When NaTlBaCl6 (space group P312) is calculated with r²SCAN+rVV10, the hole eff. mass (ab plane) is 18 mₑ and the hole mass parallel to the c-axis is 5.9 mₑ.

We ran r²SCAN+U+rVV10 on Cl6PbTlV (space group P312) and found that its hole eff. mass (ab plane) is 3.1 mₑ and its hole mass parallel to the c-axis is 2.1 mₑ.

When AlAsS3 (space group C2/m) is calculated with r²SCAN+rVV10, the hole effective mass along the b axis is 0.38 mₑ, the hole mass mh at 17 degrees from [10−1] is 3.0 mₑ and the hole mass mh at 17 degrees from [101] is 11 mₑ.

When CsRbSb2Se4 (space group C2) is calculated with r²SCAN+rVV10, the mh* (19° from c) is 2.0 mₑ, the hole effective mass along the b axis is 4.0 mₑ and the mh at 19° to the (100) plane normal is 6.2 mₑ.

When AgCuHfSe3 (space group Cmcm) is calculated with r2SCAN meta-GGA, the hole mass along the a-axis is 0.22 mₑ, the hole mass parallel to the c-axis is 0.90 mₑ and the hole effective mass along the b axis is 37 mₑ.

We ran r²SCAN+rVV10 on Cs2YNpS4 (space group P2/m) and found that its hole effective mass along the b axis is 1.4 mₑ, its valence-band hole effective mass at an angle of 7° to a is 8.5 mₑ and its mh* (7° from c*) is 42 mₑ.

When Sc3SbO7 (space group C2221) is calculated with r2SCAN meta-GGA, the hole mass along the a-axis is 0.88 mₑ, the hole mass parallel to the c-axis is 2.4 mₑ and the hole effective mass along the b axis is 3.3 mₑ.

When Cl6LiRbU (space group P-31c) is calculated with r²SCAN+U, the hole eff. mass (ab plane) is 31 mₑ.

When LiNbO3 (lithium niobate) (space group Amm2) is calculated with r2SCAN meta-GGA, the hole mass along the a-axis is 1.1 mₑ, the hole effective mass along the b axis is 1.9 mₑ and the hole mass parallel to the c-axis is 3.2 mₑ.

When Ba2Ca2Sb2Se (space group I4/mmm) is calculated with r²SCAN+rVV10, the hole eff. mass (ab plane) is 1.2 mₑ and the hole mass parallel to the c-axis is 0.27 mₑ.

When AsBa4Cl5 (space group Immm) is calculated with r²SCAN+rVV10, the hole mass along the a-axis is 1.4 mₑ and the hole effective mass along the b axis is 13 mₑ.

When FrSeF6 (space group R-3m) is calculated with r2SCAN meta-GGA, the hole eff. mass (ab plane) is 23 mₑ and the hole mass parallel to the c-axis is 26 mₑ.